S1 Zn1 [P3m1], T = 600 K
functional: DFT (r2SCAN)
lattice thermal conductivity κL in the a direction: 13 W/(m·K)
κL,b: 13 W/(m·K)
c-axis lattice thermal conductivity: 11 W/(m·K)

Ge1 Ir1 O6 Sr1 [P-31c], T = 600 K
functional: DFT (r2SCAN)
phonon thermal conductivity: 3.4 W/(m·K)
lattice thermal conductivity without isotope scattering: 3.4 W/(m·K)
lattice thermal conductivity of a polycrystal with 100 nm grains: 2.7 W/(m·K)
lattice heat diffusivity: 1.2 mm²/s
CV per unit volume: 2.84 MJ/(m³ K)
heat-capacity-weighted relative anharmonic linewidth (% of phonon frequency): 3.0